compound & symmetry & functional & result \\
\hline
Ni2 O9 V4 & No. 15 & r2SCAN+U+rVV10 & unit cell volume 591.6 Å³; number of atoms in the cell 60 \\
Ca4 O10 Ti3 & No. 139 & r²SCAN & unit cell volume (34 atoms) 404.2 Å³ \\
Ge5 Pb1 & No. 12 & PBE & unit cell volume 640.4 Å³; number of atoms in the cell 24 \\
Al2 Co3 & No. 166 & r²SCAN & unit cell volume (hexagonal axes) 385.1 Å³; number of atoms in the cell 30 \\
Ca6 Cu2 Zn1 & No. 71 & r²SCAN & unit cell volume (Z = 4) 1059 Å³ \\
Al1 C2 Ta3 & No. 194 & PBEsol & unit cell volume (Z = 2) 156.5 Å³; volume per atom 13.04 Å³ \\
Cl2 H1 Na1 Zn1 & No. 47 & LDA & unit cell volume 80.60 Å³; number of atoms in the cell 5; volume per atom 16.12 Å³ \\
Ag2 In1 Zr1 & No. 225 & r2SCAN+SOC & unit cell volume (16 atoms) 308.4 Å³ \\
Au1 Ga1 Hg2 S4 & No. 121 & MS1 & unit cell volume (16 atoms) 378.3 Å³; volume per atom 23.64 Å³ \\
As1 Ga1 Mg1 Se4 Zn3 & No. 160 & r²SCAN & unit cell volume (hexagonal axes, 30 atoms) 702.9 Å³; volume per atom 23.43 Å³ \\
rocksalt SnSe & - & r2SCAN+rVV10 & unit cell volume (Z = 4) 214.4 Å³ \\
Al1 Ga1 Sb2 & No. 8 & PBEsol & unit cell volume 694.7 Å³; number of formula units Z 6 \\